Simulation summary

PET-OMAD-S (machine-learned potential) gives IrPt₃ (Pm3̄m) an incompressibility of 295 GPa.

PET-OMAD-S+D3(BJ) (machine-learned potential) predicts that an atomically thin sheet of BiSbTe₃ (180°-twisted bilayer, Te-on-Sb stacking) has a binding energy per unit area between the two layers of 0.691 J m-2.

r2SCAN predicts that ScZrFe₄ (F4̄3m) has a largest atom-resolved magnetic moment of 2.51 μ_B, a Js of 0.92 T, an absolute value of the spin polarization at EF of 19 % and an energy advantage of parallel spin alignment over the best alternative arrangement of 177 meV per magnetic atom.

r2SCAN gives NaAuZn2 (Fm-3m) a formation energy per atom of -0.2 eV/atom.

r2SCAN gives EuPdGaSn (Cmc2₁) a ρ_calc of 8.42 g/cc, an E_hull (compound itself excluded from the hull) of 29 meV per atom, a cohesive energy of 3.82 eV/atom and a DOS(EF) of 0.54 per eV per atom.

r2SCAN+rVV10 gives 1T-Sc₂CCl₂ (P3̄m1) a theoretical band-gap energy of 1.1 eV.

PBE predicts that LiF has an incompressibility of 67 GPa. Measurements on it find a bulk modulus of 67.1 GPa.

PET-OMAD-S (machine-learned potential) predicts that MgGeN₂ (I4̄2d) has a volume per atom of 12 Å^3/atom.

r2SCAN gives AgGaSiTe4 (I-4) a theoretical band-gap energy of 1.6 eV.

PBEsol+DMFT at 600 K with a fixed double counting, paramagnetic predicts that MoTcFeB₂ (Cmmm) (double counting: fixed, kelvin: 600) has a DMFT-calculated electronic gap of the paramagnet of 0.0 eV, a DMFT quasiparticle mass enhancement m*/mb of 3.0, a Sommerfeld coefficient γ per formula unit from DMFT of 43.3 mJ/(mol K²), a largest PM-state long-lived site magnetic moment along one axis calculated with DMFT of 1.4 μ_B and a largest instantaneous local magnetic moment along one axis from DMFT of 2.17 μ_B.

r2SCAN gives PtHgCd₂ (P4/mmm) a volume per atom of 20 Å^3/atom.

r2SCAN gives TaBeP (Pnma) a volume per atom of 12 Å^3/atom.

r2SCAN predicts that Ba₂CeTaO₆ (Fm3̄m) has a volume per atom of 16 Å^3/atom.

r2SCAN+rVV10 predicts that CdSiP₂ chalcopyrite has a mean effective mass m* of the heavier charge carrier of 0.44 m₀.

r2SCAN+rVV10, from the Fermi surface gives Nb₅Pd₄P₄ (I4/m) an average Drude plasma frequency of 2.62 eV.

r2SCAN+rVV10 gives U₂PS (R3̄m) a largest atom-resolved magnetic moment of 2.23 μ_B, a Js of 0.69 T, an absolute value of the spin polarization at EF of 8 % and an energy advantage of parallel spin alignment over the best alternative arrangement of 19 meV per magnetic atom.

r2SCAN gives TbPdP (P6₃/mmc) a ρ_calc of 8.70 g/cc, an E_hull (compound itself excluded from the hull) of 6 meV per atom and a DOS(EF) of 0.30 per eV per atom.

PBEsol gives rock-salt YSb (Fm-3m) a modulus of rigidity (Hill average) of 36.69 GPa, a VRH-averaged elastic modulus E of 92.72 GPa, an elastic stiffness c11 of 161.2 GPa, an elastic stiffness c12 of 17.48 GPa, an elastic stiffness c44 of 22.56 GPa and a Poisson's ratio (Voigt–Reuss–Hill average) of 0.264.

r2SCAN gives HoAgPF (P4/nmm) (temperature: 300, doping: 20) a transport effective mass of electrons for n = 10²⁰ cm⁻³ at 300 K of 0.26 m₀, an n-type Fermi surface complexity factor Nv*K* at 10²⁰ cm⁻³ and 300 K of 1.2, a maximum n-type power factor along the best axis at 300 K (τ = 10 fs) of 3.3 μW/(cm K²), a conductivity effective mass at a hole concentration of 10²⁰ cm⁻³ and 300 K of 0.42 m₀, a Nv*K* for holes (p = 10²⁰ cm⁻³, T = 300 K) of 3.9 and a (S²σ)_max for hole doping along the highest-PF axis (CRTA, τ = 10 fs, T = 300 K) of 16.5 μW/(cm K²).

HSE06 predicts that Sm4Fe3TiO12 (P-1) has a ρ_calc of 7.14 g/cc and an E_hull (compound itself excluded from the hull) of 5 meV per atom.

r2SCAN with independent particles and HSE06's gap, where absorption reaches 1 per μm gives NaSbS₂ (Pc) (gap: HSE06, wavelength: 589, thickness: 500) a photon energy at α = 1 × 10⁴ cm⁻¹ of 1.42 eV.

r2SCAN gives AcB6 (P6/mmm) a net magnetic moment μ of 0.0 μB per atom.

r2SCAN gives Tm2TeS2 (Immm) a ρ_calc of 6.12 g/cc and an E_hull (compound itself excluded from the hull) of -3 meV per atom.

r2SCAN predicts that RaPdO2 (Cmcm) (temperature: 300) has a four-phonon scattering fraction for heat-carrying modes at 300 K from the Boltzmann transport equation with r2SCAN of 6 % and a Λ at κ_cum/κL = 0.5 (r2SCAN phonon BTE, 300 K) of 16.2 nm.